* Al2 I2 La3 (C2/m): DFT-PBE density 5.21 g/cm3, formation energy with respect to competing phases 8 meV per atom, atomization energy per atom 4.04 eV per atom, density of states at the Fermi level 0.73 per eV per atom